Simulation summary

Nb4W2Si3Ge [Amm2]; MACE-MPA-0 (machine-learned potential); unit cell volume 307.2 Å³; number of atoms in the cell 20